First-principles data

Ag2ZnPbS4 (space group #82), biaxial ε_∥ = -1.5%, (001) plane / r2SCAN+rVV10 / volume 23.2 Å³ per atom
YAg4Zn2 (space group #139) / r2SCAN+rVV10 / volume 17.8 Å³ per atom